Simulation summary

Si2CGe (space group Pmn2_1); MACE-MPA-0 (machine-learned potential) (remark: doubtful: it relaxed to a cell whose proportions differ from the given one's by over 8%); unit cell volume (8 atoms) 117.4 Å³